Simulation summary

PBEsol predicts that cubic CaY3Te4 (Pm-3m) has a shear modulus of 29 GPa and a modulus of elasticity in tension of 76 GPa.
r²SCAN gives orthorhombic LaAuIn (Imm2) a shear modulus of 32.2 GPa, a modulus of elasticity in tension of 84.1 GPa, a Poisson's ratio (μ) of 0.31, a D_calc of 9.62 g/cm³, a B of 70.5 GPa and an elastic anisotropy index Aᵁ of 0.22.
r²SCAN predicts that tetragonal Mg2ZrTi (P4mm) has a shear modulus of 28.1 GPa, a modulus of elasticity in tension of 73.3 GPa, a Poisson's ratio (μ) of 0.30, a D_calc of 3.65 g/cm³, a B of 62.0 GPa and an elastic anisotropy index Aᵁ of 12.
r2SCAN+rVV10 gives monoclinic CsEuPSe4 (P21/m) a shear modulus of 6.0 GPa, a modulus of elasticity in tension of 16.1 GPa, a Poisson's ratio (μ) of 0.35, a D_calc of 4.89 g/cm³, a B of 17.3 GPa and an elastic anisotropy index Aᵁ of 13.
r²SCAN gives monoclinic SrNbSi2O7 (C2) a shear modulus of 64.2 GPa, a modulus of elasticity in tension of 168 GPa, a Poisson's ratio (μ) of 0.31, a D_calc of 4.18 g/cm³, a B of 140 GPa and an elastic anisotropy index Aᵁ of 1.8.
r²SCAN predicts that Sr2CuAg (Amm2) has a shear modulus of 15.2 GPa, a modulus of elasticity in tension of 39.0 GPa, a Poisson's ratio (μ) of 0.28, a D_calc of 4.80 g/cm³, a B of 29.5 GPa and an elastic anisotropy index Aᵁ of 0.36.
r²SCAN predicts that orthorhombic Ti3SiC (Cmcm) has a shear modulus of 114 GPa, a modulus of elasticity in tension of 280 GPa, a Poisson's ratio (μ) of 0.23, a D_calc of 4.51 g/cm³, a B of 172 GPa and an elastic anisotropy index Aᵁ of 0.58.
r²SCAN predicts that tetragonal CoNi2PdN (P4/mmm) has a shear modulus of 80.2 GPa, a modulus of elasticity in tension of 214 GPa, a Poisson's ratio (μ) of 0.34, a D_calc of 9.14 g/cm³, a B of 218 GPa and an elastic anisotropy index Aᵁ of 0.26.
r2SCAN+rVV10 gives rhombohedral barium zirconium borate (R-3c) a shear modulus of 35 GPa and a modulus of elasticity in tension of 94 GPa.
r²SCAN gives monoclinic Zr2Fe2Ni5 (C2/m) a shear modulus of 67 GPa and a modulus of elasticity in tension of 180 GPa.
r2SCAN+rVV10 gives triclinic UH4C8O6 (P-1) a shear modulus of 11.9 GPa, a modulus of elasticity in tension of 31.0 GPa, a Poisson's ratio (μ) of 0.31, a D_calc of 3.31 g/cm³, a B of 16.2 GPa and an elastic anisotropy index Aᵁ of 16.
r²SCAN gives monoclinic LaMoON2 (P21/c) a shear modulus of 97.9 GPa, a modulus of elasticity in tension of 253 GPa, a Poisson's ratio (μ) of 0.29, a D_calc of 7.28 g/cm³, a B of 203 GPa and an elastic anisotropy index Aᵁ of 0.12.
In the lab, AgGaGe2Se6 (orthorhombic γ-phase, Fdd2) shows a density of 4.9592 g/cm³ (calculated from X-ray cell). r2SCAN+rVV10 predicts that monoclinic AgGaGe2Se6 (Cc) has a shear modulus of 14.2 GPa, a modulus of elasticity in tension of 36.6 GPa, a Poisson's ratio (μ) of 0.29, a D_calc of 5.02 g/cm³, a B of 28.2 GPa and an elastic anisotropy index Aᵁ of 1.1.
r2SCAN+rVV10 gives rhombohedral Li2ReCl6 (R-3) a shear modulus of 11.6 GPa, a modulus of elasticity in tension of 28.8 GPa, a Poisson's ratio (μ) of 0.25, a D_calc of 3.59 g/cm³, a B of 17.3 GPa and an elastic anisotropy index Aᵁ of 2.0.
r²SCAN predicts that beta-hafnium oxide phosphate has a shear modulus of 71.9 GPa, a modulus of elasticity in tension of 189 GPa, a Poisson's ratio (μ) of 0.31, a D_calc of 5.50 g/cm³, a B of 167 GPa and an elastic anisotropy index Aᵁ of 0.73.
r²SCAN gives NbVIr6 (P-6m2) a shear modulus of 199 GPa, a modulus of elasticity in tension of 499 GPa, a Poisson's ratio (μ) of 0.26, a D_calc of 18.8 g/cm³, a B of 342 GPa and an elastic anisotropy index Aᵁ of 0.11.